Simulation summary

| crystal | symmetry | theory | remark | ω_max(Γ) [cm^-1] |
|---|---|---|---|---|
| In3Al2P2Sb3 | R3m | MACE-MPA-0+D3(BJ) (machine-learned potential) | without LO-TO splitting | 382 |
| LiFeGe2O6 | C2/c | r²SCAN+U | without LO-TO splitting | 846 |
| Mg6SO3Se2 | P1 | r2SCAN | without LO-TO splitting | 550 |
| scandium sulfide (Sc2S3) | Immm | PBEsol | without LO-TO splitting | 326 |